First-principles data

SrZnV2O7 (P2_1/c) | r2SCAN meta-GGA | energy above the convex hull 0.0 meV atom⁻¹ | E_coh 5.60 eV per atom | density ρ 4.14 g/cm³
Li5BiO5 (C2/m) | r2SCAN meta-GGA | energy above the convex hull 0.0 meV atom⁻¹ | E_coh 3.99 eV per atom | density ρ 4.65 g/cm³ | heat of formation with spin-orbit effects included -1.729 eV per atom
Zn3Te2Se (Cc) | r2SCAN+rVV10 | energy above the convex hull 13 meV atom⁻¹ | E_coh 2.75 eV per atom | density ρ 5.62 g/cm³ | heat of formation with spin-orbit effects included -0.612 eV per atom
YCrS3 (Pnma) | r2SCAN meta-GGA | energy above the convex hull 19 meV atom⁻¹ | E_coh 5.00 eV per atom | density ρ 4.13 g/cm³
C10H12CoN6O6 (C2/c) | r2SCAN+rVV10 | energy above the convex hull 140 meV atom⁻¹ | E_coh 4.92 eV per atom | density ρ 1.91 g/cm³
Na2AgInF6 (R3) | r2SCAN meta-GGA | energy above the convex hull 22 meV atom⁻¹ | E_coh 3.83 eV per atom | density ρ 4.37 g/cm³
Rb3OCl (Pnma) | r2SCAN+rVV10 | energy above the convex hull 0.0 meV atom⁻¹ | E_coh 2.93 eV per atom | density ρ 3.59 g/cm³
KBiTiO4 (P2_1/c) | r2SCAN meta-GGA | energy above the convex hull 1 meV atom⁻¹ | E_coh 5.08 eV per atom | density ρ 5.89 g/cm³ | heat of formation with spin-orbit effects included -2.277 eV per atom
C4H14GaN (Pnma) | r2SCAN+rVV10 | energy above the convex hull 133 meV atom⁻¹ | E_coh 3.73 eV per atom | density ρ 1.35 g/cm³
SrYAuSe2S (Cmcm) | r2SCAN meta-GGA | energy above the convex hull 73 meV atom⁻¹ | E_coh 4.62 eV per atom | density ρ 6.40 g/cm³ | heat of formation with spin-orbit effects included -1.724 eV per atom
Tl4Pm3ErS8 (R-3m) | r2SCAN+rVV10 (remark: 4f levels left out) | energy above the convex hull 4 meV atom⁻¹ | density ρ 6.51 g/cm³ | heat of formation with spin-orbit effects included -1.667 eV per atom
ZnCrO4 (C2/m) | r2SCAN meta-GGA | energy above the convex hull 20 meV atom⁻¹ | E_coh 4.47 eV per atom | density ρ 4.10 g/cm³
Cs2SnI5Cl (I4mm) | r2SCAN+rVV10 | energy above the convex hull 16 meV atom⁻¹ | E_coh 2.71 eV per atom | density ρ 4.64 g/cm³ | heat of formation with spin-orbit effects included -1.192 eV per atom
K3ReO2(CN)4 (P-1) | r2SCAN meta-GGA | energy above the convex hull 126 meV atom⁻¹ | E_coh 5.31 eV per atom | density ρ 2.72 g/cm³ | heat of formation with spin-orbit effects included -0.637 eV per atom
SnSbSe (R-3m) | r2SCAN+rVV10 | energy above the convex hull 57 meV atom⁻¹ | E_coh 3.25 eV per atom | density ρ 5.93 g/cm³ | heat of formation with spin-orbit effects included -0.257 eV per atom
MgCO3 (Pnma) | r2SCAN meta-GGA | energy above the convex hull 41 meV atom⁻¹ | E_coh 5.74 eV per atom | density ρ 2.92 g/cm³; vs measured: MgCO3 (R-3c): cohesive energy = 2725 kJ/mol (standard enthalpy of atomization); MgCO3 (magnesite, R-3c): density = 3 g/cm³ (specific gravity)